Simulation summary

According to r2SCAN, YPd7P2 in I4/mmm has a formation energy from the elements of -0.69 eV atom⁻¹.
At the PET-MAD-S 1.6 (machine-learned potential) level, ZrAgIn in P-62m shows a formation energy from the elements of -0.23 eV atom⁻¹.
According to r2SCAN, amorphous Ta50Ir50 alloy (remark: a learned potential made the glass; some cells are partly ordered) has a density of 18.6 g/cm³.
At the r2SCAN level, ZnTiNb2O8 in P2 shows an electron density-of-states effective mass of 8.1 m_0, an effective conduction band density of states (300 K) of 5.7e+20 cm⁻³, an energy difference between the first and second conduction bands of 0.09 eV, a hole eff. mass of 3.2 m_0, a m_h* (DOS) of 6.3 m_0 and an effective density of states in the valence band at room temperature of 3.9e+20 cm⁻³.
At the r²SCAN+rVV10 level, C8H20Cu3N2O14P4 in P-1 shows a Bader volume averaged over N sites of 10.8 Å^3, a Bader volume averaged over H sites of 5.2 Å^3, a Bader volume averaged over Cu sites of 11.0 Å^3, a Bader volume averaged over C sites of 8.5 Å^3, a Bader volume averaged over P sites of 3.4 Å^3 and a Bader volume averaged over O sites of 15.8 Å^3.
According to r²SCAN with HSE06 band edges, F on S's site in TbHo3S6 in P21/m (site 2e at 0.81 0.25 0.25, in the growth that favours it most) has a formation energy with the Fermi level at midgap of -0.25 eV.
According to r²SCAN+rVV10, Rb6SnBr8 in R-3 has a conduction-band effective mass parallel to the ab plane of 2.4 m_0 and an effective mass of electrons along the crystallographic c axis of 2.8 m_0.
According to PBEsol+U, NiPtF6 in R-3 has an ε(0) of 5.0.
According to r2SCAN, LaCu2BiO2Se2 in P4mm (+1.5% biaxial strain in the (100) plane, other dimensions held) (remark: without LO-TO splitting) has a highest optical phonon frequency at Γ of 420 cm-1.
According to r2SCAN, ScZr6In in P4/mmm has a spectral reflectance R(λ) at 450 nm of 52 %, a spectral reflectance R(λ) at 550 nm of 58 %, a spectral reflectance R(λ) at 633 nm of 62 % and a spectral reflectance R(λ) at 650 nm of 63 %.
At the MS1 level, Cs3KAu2AsP in Pm shows an orientationally averaged effective hole mass (harmonic average) of 1.316 m_0.
At the r2SCAN level, Hf6CoAl2 in P-62m shows a K_0 of 124 GPa.
At the r²SCAN with spin–orbit coupling level, Y4Co3C5 in C2/m shows a spin magnetisation of 0.06 T.
At the r2SCAN level, YCoS3 in Pnma shows an energy separation between the two highest valence bands of 0.17 eV.
According to r²SCAN+rVV10, averaged at 300 K, AgBr (silver(I) bromide) in P4/nmm has an average hole effective mass of 1.39 m_0. When AgBr (Fm-3m) is measured, the hole mass is 1.1 m_e.
According to HSE06, CaRu(BO3)2 in R-3 has a calculated minimum direct band gap of 2.18 eV.
According to strained cells' stresses (r²SCAN), Zn5SeS4 in I-4 (temperature: 900, bands: hse06, carriers: electrons, doping: 19) has a longitudinal modulus used as AMSET input of 122 GPa.
At the r²SCAN with HSE06 band edges level, YNi3 on ZnO(0001) (remark: this method failed its lab check) shows an n-type Schottky barrier height of -0.99 eV and a p-type Schottky barrier height of 3.49 eV.
According to r2SCAN, BaZn2(BO3)2 in P212121 (remark: signs depend on the cell's orientation) has a r41^ion of 1.87 pm/V, a r63^ion of 0.32 pm/V and a r52^ion of 0.07 pm/V.
At the r²SCAN+rVV10 with HSE06 band edges level, Ir(001) on SnO2(101) (rutile structure) shows an n-type Schottky barrier height of 0.41 eV.
At the r2SCAN level, TiAl (titanium monoaluminide) in Cmcm shows an imaginary part of the interband dielectric function at 3 eV of 13 and an imaginary part of the interband dielectric function at 5 eV of 9.2.
At the r²SCAN+U level, K2Fe3O4 in Ibam shows a net magnetic moment μ of 0.00 μB/atom.
According to PBEsol, 3R β-CuCNS (uniaxially strained by +1% along [11-20]) has a strain energy per atom of 0.209 meV/atom and a uniaxial tensile stress (negative in compression) of 0.396 GPa.
According to r²SCAN+rVV10, MnPd(110) [P4/mmm]/Ru(0001) [P63/mmc] has an interfacial work of separation of 3.87 J/m2, a shortest nearest-neighbour distance across the interface of 2.45 Å and a work function difference (MnPd minus Ru) of -0.857 eV.